Simulation summary

Pd$_{2}$MgLi$_{3}$Ge$_{2}$ (space group R3m) / r2SCAN / calculated electronic band gap 0.00 eV
HgY$_{4}$Te$_{3}$ (space group Cmmm) / r²SCAN+rVV10 / calculated electronic band gap 0.00 eV
3C-SiC, +1.8% shear strain between [001] and [110] / GFN1-xTB (tight binding) / calculated electronic band gap 1.87 eV; vs experiment: unstrained SiC (3C, F-43m): band gap = 2.39 eV
Rb4SnCl6 (space group R-3c) / r²SCAN+rVV10 / calculated electronic band gap 3.93 eV
AlB$_{3}$P$_{4}$ (space group P-6m2) / LDA / calculated electronic band gap 0.45 eV
fluorite-type Sn$_{2}$Pt (space group Fm-3m), +1.5% uniaxial strain along [111] / PBEsol / calculated electronic band gap 0.00 eV
C$_{4}$N$_{2}$Cl$_{6}$ (space group P-1) / r²SCAN+D4 / calculated electronic band gap 2.96 eV
ordered GaAs$_{0.25}$P$_{0.75}$ (space group I-42m) / r2SCAN / calculated electronic band gap 1.70 eV; vs experiment: GaAs0.25P0.75 (alloy, F-43m): band gap = 2.12 eV (300 K, indirect, single-crystal epitaxial film, optical measurement)